r²SCAN predicts that CaBi2O6 [P-31m] (at 600 K) has an a-axis lattice thermal conductivity of 4.0 W/mK, a phonon thermal conductivity along b of 4.0 W/mK and a κ_L along c of 1.9 W/mK.
r2SCAN+rVV10 predicts that wurtzite AlSb [P6₃mc, hexagonal] (at 300 K) has a lattice thermal conductivity of 45 W/mK, a lattice thermal conductivity κ_pure of isotopically pure material of 47 W/mK, a lattice thermal conductivity of a polycrystal with 100 nm grains of 15 W/mK, a lattice heat diffusivity of 35 mm²/s, an isochoric heat capacity Cv of 1.29 MJ/(m³ K) and a specific-heat-weighted anharmonic phonon linewidth in percent of frequency of 0.20. Experimentally, AlSb (F-43m) has a thermal conductivity of 0.57 W/(cm K) (300 K, lattice part).
r²SCAN gives BaMnSi₂S₆ [C2/c, monoclinic] (at 600 K) a lattice thermal conductivity of 0.84 W/mK, a lattice thermal conductivity κ_pure of isotopically pure material of 0.84 W/mK, a lattice thermal conductivity of a polycrystal with 100 nm grains of 0.76 W/mK, a lattice heat diffusivity of 0.48 mm²/s, an isochoric heat capacity Cv of 1.76 MJ/(m³ K) and a specific-heat-weighted anharmonic phonon linewidth in percent of frequency of 6.8.
r2SCAN+U gives KV(HPO₃)₂ [Cmc2₁, orthorhombic] (at 300 K) a lattice thermal conductivity of 1.8 W/mK, a lattice thermal conductivity κ_pure of isotopically pure material of 1.8 W/mK, a lattice thermal conductivity of a polycrystal with 100 nm grains of 1.7 W/mK, a lattice heat diffusivity of 0.89 mm²/s and an isochoric heat capacity Cv of 2.00 MJ/(m³ K).
r2SCAN+U predicts that Ba₅Sm₈Mn₄O₂₁ [I4/m, tetragonal] (at 600 K) has a lattice thermal conductivity of 1.4 W/mK, a lattice thermal conductivity κ_pure of isotopically pure material of 1.4 W/mK, a lattice thermal conductivity of a polycrystal with 100 nm grains of 1.3 W/mK, a lattice heat diffusivity of 0.53 mm²/s, an isochoric heat capacity Cv of 2.60 MJ/(m³ K) and a specific-heat-weighted anharmonic phonon linewidth in percent of frequency of 7.8.
r²SCAN gives MgIrTaO₆ [P4₂nm, tetragonal] (at 600 K) an a-axis lattice thermal conductivity of 4.5 W/mK, a phonon thermal conductivity along b of 4.5 W/mK and a κ_L along c of 4.5 W/mK.
r2SCAN+U predicts that Ag₂NiF₄ [Pbam, orthorhombic] (at 300 K) has an a-axis lattice thermal conductivity of 1.2 W/mK, a phonon thermal conductivity along b of 0.85 W/mK and a κ_L along c of 2.1 W/mK.
r²SCAN predicts that YSc(BO3)2 [R-3] (at 600 K) has an a-axis lattice thermal conductivity of 4.8 W/mK, a phonon thermal conductivity along b of 4.8 W/mK and a κ_L along c of 3.8 W/mK.
r2SCAN+U gives CuNiAuO₄ [Imma, orthorhombic] (at 600 K) (remark: metallic, and in good metals electrons carry most of the heat; the lattice part leaves out scattering by electrons, so may be too high) a lattice thermal conductivity of 3.7 W/mK, a lattice thermal conductivity κ_pure of isotopically pure material of 3.7 W/mK, a lattice thermal conductivity of a polycrystal with 100 nm grains of 2.8 W/mK, a lattice heat diffusivity of 1.0 mm²/s, an isochoric heat capacity Cv of 3.52 MJ/(m³ K) and a specific-heat-weighted anharmonic phonon linewidth in percent of frequency of 7.0.
r2SCAN+U gives MnVF4 [P21/c] (at 300 K) an a-axis lattice thermal conductivity of 7.3 W/mK, a phonon thermal conductivity along b of 6.2 W/mK and a κ_L along c of 7.9 W/mK.
r²SCAN gives La₂O₂Se [P3̄m1, trigonal] (at 600 K) a lattice thermal conductivity of 4.7 W/mK, a lattice thermal conductivity κ_pure of isotopically pure material of 4.7 W/mK, a lattice thermal conductivity of a polycrystal with 100 nm grains of 3.5 W/mK, a lattice heat diffusivity of 2.4 mm²/s, an isochoric heat capacity Cv of 1.93 MJ/(m³ K) and a specific-heat-weighted anharmonic phonon linewidth in percent of frequency of 4.0.
r2SCAN+rVV10 predicts that Ag₂MgGeTe₄ [I4̄2m, tetragonal] (at 300 K) has an a-axis lattice thermal conductivity of 0.97 W/mK, a phonon thermal conductivity along b of 0.97 W/mK and a κ_L along c of 0.67 W/mK.
r²SCAN predicts that Ba2CuO2Se [P4/mmm] (at 300 K) has a lattice thermal conductivity of 4.1 W/mK, a lattice thermal conductivity κ_pure of isotopically pure material of 4.2 W/mK, a lattice thermal conductivity of a polycrystal with 100 nm grains of 3.2 W/mK, a lattice heat diffusivity of 2.2 mm²/s, an isochoric heat capacity Cv of 1.89 MJ/(m³ K) and a specific-heat-weighted anharmonic phonon linewidth in percent of frequency of 2.8.
r2SCAN+rVV10 gives K₂Sn₂Se₅ [C2/c, monoclinic] (at 300 K) a lattice thermal conductivity of 0.65 W/mK, a lattice thermal conductivity κ_pure of isotopically pure material of 0.65 W/mK, a lattice thermal conductivity of a polycrystal with 100 nm grains of 0.54 W/mK, a lattice heat diffusivity of 0.48 mm²/s, an isochoric heat capacity Cv of 1.35 MJ/(m³ K) and a specific-heat-weighted anharmonic phonon linewidth in percent of frequency of 4.1.
r²SCAN predicts that BaTiTeO6 [P-31c] (at 600 K) has a lattice thermal conductivity of 2.5 W/mK, a lattice thermal conductivity κ_pure of isotopically pure material of 2.5 W/mK, a lattice thermal conductivity of a polycrystal with 100 nm grains of 2.2 W/mK, a lattice heat diffusivity of 0.99 mm²/s, an isochoric heat capacity Cv of 2.52 MJ/(m³ K) and a specific-heat-weighted anharmonic phonon linewidth in percent of frequency of 3.8.
r²SCAN gives Ag₆GeO₄(SO₄) [I4₁/amd, tetragonal] (at 300 K) an a-axis lattice thermal conductivity of 1.0 W/mK, a phonon thermal conductivity along b of 1.0 W/mK and a κ_L along c of 1.1 W/mK.
r2SCAN+U predicts that Ba3MnSn2O9 [P-3m1] (at 300 K) has an a-axis lattice thermal conductivity of 6.8 W/mK, a phonon thermal conductivity along b of 6.8 W/mK and a κ_L along c of 6.8 W/mK.
r²SCAN gives stannite-type Cu₂MnSnSe₄ (at 300 K) an a-axis lattice thermal conductivity of 4.8 W/mK, a phonon thermal conductivity along b of 4.8 W/mK and a κ_L along c of 4.7 W/mK.
r2SCAN+rVV10 gives ZnGaAlTe₄ [I4̄, tetragonal] (at 300 K) a lattice thermal conductivity of 5.6 W/mK, a lattice thermal conductivity κ_pure of isotopically pure material of 5.7 W/mK, a lattice thermal conductivity of a polycrystal with 100 nm grains of 3.0 W/mK, a lattice heat diffusivity of 4.3 mm²/s, an isochoric heat capacity Cv of 1.30 MJ/(m³ K) and a specific-heat-weighted anharmonic phonon linewidth in percent of frequency of 0.79.
r²SCAN gives InGeSbO6 [P42nm] (at 300 K) an a-axis lattice thermal conductivity of 18 W/mK, a phonon thermal conductivity along b of 18 W/mK and a κ_L along c of 20 W/mK.
r²SCAN predicts that Y₂O₃ [R3̄c, rhombohedral] (at 600 K) has an a-axis lattice thermal conductivity of 6.3 W/mK, a phonon thermal conductivity along b of 6.3 W/mK and a κ_L along c of 5.8 W/mK.
r²SCAN gives Ca3MnN3 [Cmcm] (at 300 K) a lattice thermal conductivity of 7.6 W/mK, a lattice thermal conductivity κ_pure of isotopically pure material of 7.7 W/mK, a lattice thermal conductivity of a polycrystal with 100 nm grains of 5.2 W/mK, a lattice heat diffusivity of 3.5 mm²/s, an isochoric heat capacity Cv of 2.20 MJ/(m³ K) and a specific-heat-weighted anharmonic phonon linewidth in percent of frequency of 1.5.
r2SCAN+U gives brownmillerite Sr₂MnAlO₅ (at 600 K) an a-axis lattice thermal conductivity of 1.3 W/mK, a phonon thermal conductivity along b of 1.8 W/mK and a κ_L along c of 2.4 W/mK.
r²SCAN predicts that AlB2-type HfB₂ [P6/mmm, hexagonal] (at 600 K) (remark: metallic, and in good metals electrons carry most of the heat; by r2SCAN, their part is 140 W/(m K) at 300 K; the lattice part leaves out scattering by electrons, so may be too high) has a lattice thermal conductivity of 39 W/mK, a lattice thermal conductivity κ_pure of isotopically pure material of 45 W/mK, a lattice thermal conductivity of a polycrystal with 100 nm grains of 22 W/mK, a lattice heat diffusivity of 11 mm²/s, an isochoric heat capacity Cv of 3.68 MJ/(m³ K) and a specific-heat-weighted anharmonic phonon linewidth in percent of frequency of 0.69.
r2SCAN+rVV10 predicts that AlSiTe₃ [P3̄1m, trigonal] (at 600 K) has an a-axis lattice thermal conductivity of 3.1 W/mK, a phonon thermal conductivity along b of 3.1 W/mK and a κ_L along c of 0.56 W/mK.
r²SCAN gives SrMg₂P₂ [P3̄m1, trigonal] (at 600 K) an a-axis lattice thermal conductivity of 3.9 W/mK, a phonon thermal conductivity along b of 3.9 W/mK and a κ_L along c of 3.0 W/mK.
r2SCAN+U gives CrO [Cccm] (at 600 K) a lattice thermal conductivity of 20 W/mK, a lattice thermal conductivity κ_pure of isotopically pure material of 21 W/mK, a lattice thermal conductivity of a polycrystal with 100 nm grains of 13 W/mK, a lattice heat diffusivity of 6.2 mm²/s, an isochoric heat capacity Cv of 3.28 MJ/(m³ K) and a specific-heat-weighted anharmonic phonon linewidth in percent of frequency of 1.9.
r²SCAN predicts that parakeldyshite (Na₂ZrSi₂O₇) (at 300 K) has a lattice thermal conductivity of 1.9 W/mK, a lattice thermal conductivity κ_pure of isotopically pure material of 2.0 W/mK, a lattice thermal conductivity of a polycrystal with 100 nm grains of 1.8 W/mK, a lattice heat diffusivity of 0.83 mm²/s, an isochoric heat capacity Cv of 2.36 MJ/(m³ K) and a specific-heat-weighted anharmonic phonon linewidth in percent of frequency of 4.1.
r2SCAN+rVV10 predicts that CsGdS2 [R-3m] (at 600 K) has an a-axis lattice thermal conductivity of 1.9 W/mK, a phonon thermal conductivity along b of 1.9 W/mK and a κ_L along c of 1.3 W/mK.
r²SCAN gives Sr2CdWO6 [P21/c] (at 300 K) a lattice thermal conductivity of 2.7 W/mK, a lattice thermal conductivity κ_pure of isotopically pure material of 2.7 W/mK, a lattice thermal conductivity of a polycrystal with 100 nm grains of 2.2 W/mK, a lattice heat diffusivity of 1.1 mm²/s, an isochoric heat capacity Cv of 2.47 MJ/(m³ K) and a specific-heat-weighted anharmonic phonon linewidth in percent of frequency of 3.8.
r2SCAN+rVV10 gives Pb₂O₃ [R3̄, rhombohedral] (at 600 K) an a-axis lattice thermal conductivity of 2.4 W/mK and a phonon thermal conductivity along b of 2.4 W/mK.
r2SCAN+U gives CrSn(PO4)2 [P21/m] (at 300 K) an a-axis lattice thermal conductivity of 4.5 W/mK, a phonon thermal conductivity along b of 4.6 W/mK and a κ_L along c of 4.3 W/mK.